{"compound": "RuSiP₃O₁₁", "space_group": "R3̄c, #167", "system": "at a temperature of 600 K", "method": "r2SCAN meta-GGA", "phonon thermal conductivity in the a direction inside one 100 nm grain [W/(m K)]": 2.2, "b-axis κph within one 100 nm crystallite [W/(m K)]": 2.2, "κL along c in a single 100 nm grain [W/(m K)]": 2.5}
{"compound": "CaPt₃O₆", "space_group": "Cmmm, #65", "system": "at a temperature of 600 K", "method": "r2SCAN meta-GGA", "phonon thermal conductivity in the a direction inside one 100 nm grain [W/(m K)]": 10, "b-axis κph within one 100 nm crystallite [W/(m K)]": 8.3, "κL along c in a single 100 nm grain [W/(m K)]": 14}
{"compound": "CaLaCoNbO₆", "space_group": "Pc, #7", "system": "at a temperature of 300 K", "method": "r2SCAN+U", "phonon thermal conductivity in the a direction inside one 100 nm grain [W/(m K)]": 2.2, "b-axis κph within one 100 nm crystallite [W/(m K)]": 2.0, "κL along c in a single 100 nm grain [W/(m K)]": 2.2}
{"compound": "GdF3", "space_group": "Pnma", "system": "at 600 K", "method": "r2SCAN meta-GGA", "phonon thermal conductivity in the a direction inside one 100 nm grain [W/(m K)]": 2.1, "b-axis κph within one 100 nm crystallite [W/(m K)]": 2.1, "κL along c in a single 100 nm grain [W/(m K)]": 1.6}
{"compound": "Dy₃ReO₇", "space_group": "C222₁, #20", "system": "at a temperature of 300 K", "method": "r2SCAN meta-GGA", "phonon thermal conductivity in the a direction inside one 100 nm grain [W/(m K)]": 1.8, "b-axis κph within one 100 nm crystallite [W/(m K)]": 2.1, "κL along c in a single 100 nm grain [W/(m K)]": 2.9}
{"compound": "InPSe₂S₂", "space_group": "P1, #1", "system": "at a temperature of 300 K", "method": "r2SCAN+rVV10", "phonon thermal conductivity in the a direction inside one 100 nm grain [W/(m K)]": 1.7, "b-axis κph within one 100 nm crystallite [W/(m K)]": 1.6, "κL along c in a single 100 nm grain [W/(m K)]": 2.0}
{"compound": "InAlSe₃", "space_group": "Cmc2₁, #36", "system": "at a temperature of 300 K", "method": "r2SCAN+rVV10", "phonon thermal conductivity in the a direction inside one 100 nm grain [W/(m K)]": 2.7, "b-axis κph within one 100 nm crystallite [W/(m K)]": 0.41, "κL along c in a single 100 nm grain [W/(m K)]": 2.1}
{"compound": "AgCu₄(AsO₄)₃", "space_group": "C2/c, #15", "system": "at a temperature of 300 K", "method": "r2SCAN meta-GGA", "phonon thermal conductivity in the a direction inside one 100 nm grain [W/(m K)]": 1.6, "b-axis κph within one 100 nm crystallite [W/(m K)]": 1.7, "κL along c in a single 100 nm grain [W/(m K)]": 0.77}
{"compound": "SmTaO4", "space_group": "P2/c", "system": "at 600 K", "method": "r2SCAN meta-GGA", "phonon thermal conductivity in the a direction inside one 100 nm grain [W/(m K)]": 3.3, "b-axis κph within one 100 nm crystallite [W/(m K)]": 2.5, "κL along c in a single 100 nm grain [W/(m K)]": 3.3}
{"compound": "AgCd2AlS4", "space_group": "I-42m", "system": "at 300 K", "method": "r2SCAN meta-GGA", "phonon thermal conductivity in the a direction inside one 100 nm grain [W/(m K)]": 1.3, "b-axis κph within one 100 nm crystallite [W/(m K)]": 1.3, "κL along c in a single 100 nm grain [W/(m K)]": 1.1}
{"compound": "Ga3PSe3", "space_group": "Pmn21", "system": "at 600 K", "method": "r2SCAN meta-GGA", "phonon thermal conductivity in the a direction inside one 100 nm grain [W/(m K)]": 4.2, "b-axis κph within one 100 nm crystallite [W/(m K)]": 1.3, "κL along c in a single 100 nm grain [W/(m K)]": 1.8}
{"compound": "inverse spinel magnesium gallate", "space_group": "Imma, #74", "system": "at a temperature of 600 K", "method": "r2SCAN meta-GGA", "phonon thermal conductivity in the a direction inside one 100 nm grain [W/(m K)]": 8.0, "b-axis κph within one 100 nm crystallite [W/(m K)]": 7.4, "κL along c in a single 100 nm grain [W/(m K)]": 6.8}